Calculated properties

When CsGaPo₂ [No. 140] is calculated with r2SCAN, the conventional cell volume is 648.6 Å³ and the number of formula units Z is 4.
When lanthanum gallium telluride (La₂GaTe) [No. 63] is calculated with r²SCAN+D4, the conventional cell volume is 500.1 Å³, the number of formula units Z is 4 and the volume per atom is 31.26 Å³.
We ran r2SCAN on the Ti-Mo-Rh compound Ti₃Mo₂Rh [No. 123] and found that its conventional cell volume is 91.90 Å³ and its number of formula units Z is 1.
We ran r2SCAN on lithium aluminum sulfide (LiAlS₂) [No. 166] and found that its conventional cell volume (hexagonal axes) is 191.3 Å³, its number of atoms in the cell is 12 and its volume per atom is 15.94 Å³.
When Cd3HgTe4 [Pm-3m] is calculated with LDA, the conventional cell volume is 210.6 Å³ and the number of formula units Z is 1.
When the Ru-Ti-Al compound RuTiAl [No. 107] is calculated with HISS, the conventional cell volume (6 atoms) is 86.59 Å³.
We ran r2SCAN on titanium iridium germanide (Ti₆IrGe) [No. 200] and found that its conventional cell volume is 126.4 Å³, its number of formula units Z is 1 and its volume per atom is 15.80 Å³.
We ran r2SCAN on copper molybdenum oxide (Cu₃Mo₂O₉) [No. 2] and found that its conventional cell volume (Z = 2) is 376.3 Å³.
We ran r2SCAN on NpAsS [P4/nmm] and found that its conventional cell volume is 129.0 Å³ and its number of formula units Z is 2.
We ran MACE-MPA-0 (machine-learned potential) on fluorite-type PtSn₂ [No. 225] and found that its conventional cell volume (12 atoms) is 282.3 Å³.
We ran r²SCAN+rVV10 on FrRb2Au3Sb2 [R-3m] and found that its conventional cell volume (hexagonal axes, Z = 3) is 804.2 Å³.
When the Mg-Hf-Pt compound Mg₂HfPt₃ [No. 123] is calculated with HSE06, the conventional cell volume (6 atoms) is 100.0 Å³.
We ran MS0 on Hg₄Tl₈TeSeO₂ [No. 12] and found that its conventional cell volume is 920.7 Å³ and its number of atoms in the cell is 32.
When the Mo-Ir-Pt compound Mo₃IrPt₂ [No. 123] is calculated with PET-OMat-S (machine-learned potential), the conventional cell volume (Z = 1) is 91.46 Å³.
When scandium iron cobalt boride (Sc₂FeCo₅B₂) [No. 127] is calculated with r2SCAN, the conventional cell volume is 221.0 Å³ and the number of formula units Z is 2.
We ran r2SCAN on the Ti-Ir compound Ti₂Ir [No. 139] and found that its conventional cell volume is 91.47 Å³ and its number of atoms in the cell is 6.
We ran r2SCAN on barium gold oxide (BaAu₂O₄) [No. 88] and found that its conventional cell volume (Z = 4) is 430.3 Å³.
When copper cadmium indium selenide (CuCd₂InSe₄) [No. 8] is calculated with HSE06, the conventional cell volume is 431.0 Å³ and the number of atoms in the cell is 16.
We ran PBEsol on yttrium scandium aluminum nitride (Y₂Sc₂AlN₅) [No. 160] and found that its conventional cell volume (hexagonal axes) is 355.2 Å³, its number of atoms in the cell is 30 and its volume per atom is 11.84 Å³.
When GeS [No. 160] is calculated with PBE, the conventional cell volume (hexagonal axes, Z = 3) is 126.8 Å³.
When Sc₄Ga₂CN [No. 164] is calculated with PBEsol, the conventional cell volume (8 atoms) is 128.4 Å³.
When the La-Sc compound La₄Sc [No. 166] is calculated with HSE03, the conventional cell volume (hexagonal axes) is 533.0 Å³ and the number of atoms in the cell is 15.
We ran HSE06 on ScGaO3 [Pm-3m] and found that its conventional cell volume (5 atoms) is 52.05 Å³.
When Zr2Ti2VN5 [Imm2] is calculated with SevenNet-l3i5 (machine-learned potential), the conventional cell volume (20 atoms) is 212.1 Å³.
When monoclinic HfO2 [P21/c] is calculated with PET-MAD-S 1.6 (machine-learned potential), the conventional cell volume (12 atoms) is 138.8 Å³.
When MgCNi3 [Pm-3m] is calculated with PBEsol, the conventional cell volume is 53.85 Å³ and the number of atoms in the cell is 5.
When Y2InGa2As5 [I4mm] is calculated with PBEsol, the conventional cell volume is 436.5 Å³ and the number of atoms in the cell is 20.
When lithium bismuth technetium oxide (LiBiTc₂O₆) [No. 148] is calculated with r2SCAN, the conventional cell volume (hexagonal axes, 60 atoms) is 694.8 Å³ and the volume per atom is 11.58 Å³.
When magnesium zirconium nitride (MgZr₅N₆) [No. 164] is calculated with r²SCAN+rVV10, the conventional cell volume (Z = 1) is 141.5 Å³.
We ran r²SCAN+rVV10 on NaTlB₂Br₈ [No. 148] and found that its conventional cell volume (hexagonal axes, Z = 3) is 982.4 Å³.
We ran SevenNet-0 (machine-learned potential) on barium titanium oxide (BaTiO₃) [No. 194] and found that its conventional cell volume (10 atoms) is 154.1 Å³.
We ran r²SCAN+U on magnesium iron oxide (MgFe₂O₄) [No. 160] and found that its conventional cell volume (hexagonal axes, 42 atoms) is 448.1 Å³.